Mg5Pd6P (Cmmm) / r²SCAN / electrons per atom (filled shells, Pd 4d): 9.6 / band centre from the Fermi level (filled shells, Pd 4d): -3.33 eV / electrons per atom (filled shells, P 3p): 3.9 / band centre from the Fermi level (filled shells, P 3p): -4.48 eV
ordered Ba₀.₅Sr₀.₅Mg (P4/mmm) / r²SCAN / electrons per atom (filled shells, Ba 5p): 6.0 / band centre from the Fermi level (filled shells, Ba 5p): -14.12 eV
LaFe4Ga8 (I4/mmm) / r²SCAN / electrons per atom (filled shells, Ga 4s): 1.1 / band centre from the Fermi level (filled shells, Ga 4s): -6.73 eV / electrons per atom (filled shells, Ga 4p): 2.2 / band centre from the Fermi level (filled shells, Ga 4p): -4.02 eV
Ni3Mn2Sb(PO4)6 (P1) / r²SCAN+U / electrons per atom (filled shells, Sb 5p): 1.1 / band centre from the Fermi level (filled shells, Sb 5p): -7.49 eV / electrons per atom (filled shells, P 3p): 1.1 / band centre from the Fermi level (filled shells, P 3p): -5.51 eV / electrons per atom (filled shells, O 2p): 5.1 / band centre from the Fermi level (filled shells, O 2p): -3.45 eV
Ba₂Zn₃Ga (Fmmm) / r²SCAN / electrons per atom (filled shells, Ba 5p): 6.0 / band centre from the Fermi level (filled shells, Ba 5p): -13.89 eV / electrons per atom (filled shells, Zn 3d): 10 / band centre from the Fermi level (filled shells, Zn 3d): -7.35 eV / electrons per atom (filled shells, Ga 4s): 1.7 / band centre from the Fermi level (filled shells, Ga 4s): -5.78 eV
MgRhIrSi (F4̄3m) / r²SCAN / electrons per atom (filled shells, Rh 4d): 8.6 / band centre from the Fermi level (filled shells, Rh 4d): -3.66 eV / electrons per atom (filled shells, Ir 5d): 8.4 / band centre from the Fermi level (filled shells, Ir 5d): -3.86 eV / electrons per atom (filled shells, Si 3p): 3.0 / band centre from the Fermi level (filled shells, Si 3p): -5.58 eV
Ca4BiAs2 (I-42d) / r²SCAN+rVV10 / electrons per atom (filled shells, As 4p): 4.8 / band centre from the Fermi level (filled shells, As 4p): -1.34 eV
RaC2O4·H2O (C2/m) / r²SCAN / electrons per atom (filled shells, H 1s): 0.4 / band centre from the valence band top (filled shells, H 1s): -7.38 eV / electrons per atom (filled shells, C 2p): 1.9 / band centre from the valence band top (filled shells, C 2p): -6.16 eV / electrons per atom (filled shells, O 2p): 4.8 / band centre from the valence band top (filled shells, O 2p): -3.22 eV
NiCO₃ (Pnma) / r²SCAN+U / electrons per atom (filled shells, Ni 3d): 8.2 / band centre from the valence band top (filled shells, Ni 3d): -2.80 eV / electrons per atom (filled shells, C 2p): 1.4 / band centre from the valence band top (filled shells, C 2p): -6.83 eV / electrons per atom (filled shells, O 2p): 4.8 / band centre from the valence band top (filled shells, O 2p): -3.97 eV
ZrAl₂Ge₂ (Cmcm) / r²SCAN / electrons per atom (filled shells, Zr 4d): 3.2 / band centre from the Fermi level (filled shells, Zr 4d): -2.47 eV / electrons per atom (filled shells, Al 3p): 2.0 / band centre from the Fermi level (filled shells, Al 3p): -4.69 eV / electrons per atom (filled shells, Ge 4s): 1.4 / band centre from the Fermi level (filled shells, Ge 4s): -8.62 eV
LiRu₂O₄ (Pnma) / r²SCAN / electrons per atom (filled shells, Ru 4d): 6.2 / band centre from the Fermi level (filled shells, Ru 4d): -3.31 eV / electrons per atom (filled shells, O 2p): 4.9 / band centre from the Fermi level (filled shells, O 2p): -5.25 eV
C₁₀H₈Ag₃ClN₂O₄S₂ (C2/c) / r²SCAN+rVV10 / electrons per atom (filled shells, N 2p): 3.4 / band centre from the valence band top (filled shells, N 2p): -5.15 eV / electrons per atom (filled shells, H 1s): 0.6 / band centre from the valence band top (filled shells, H 1s): -6.68 eV / electrons per atom (filled shells, S 3p): 4.4 / band centre from the valence band top (filled shells, S 3p): -3.66 eV